Q: What does r²SCAN give for LaYCo2O6 (P-3m1, No. 164) (remark: not the ground state)?
A: The total magnetic moment is 4.29 μB per formula unit.

Task: estimate the LDA result for SrCo2PAs (I4mm, No. 107).
Answer: total magnetic moment 0.35 μB per formula unit

Q: What does RPBE give for Co3Ag3Sn2 (R3m, No. 160) (remark: another spin order may be lower)?
A: The total magnetic moment is 4.11 μB per formula unit.

Q: What does r²SCAN give for Re2CoB2 (Immm, No. 71)?
A: The total magnetic moment is 0.00 μB per formula unit.

Task: estimate the PBEsol result for NiPt (Imm2) (remark: another spin order may be lower).
Answer: total magnetic moment 0.95 μB per formula unit

Task: estimate the r2SCAN+rVV10 result for Rb3Mg2HgBi3 (Cmme, No. 67).
Answer: total magnetic moment 0.00 μB per formula unit

Q: What does r2SCAN+rVV10 give for TmRhZrRuTe2 (R3m, No. 160) (remark: 4f moments left out)?
A: The total magnetic moment is 0.00 μB per formula unit.

Q: What does r²SCAN give for Mg2ReH6 (Fm-3m, No. 225)?
A: The total magnetic moment is 1.00 μB per formula unit.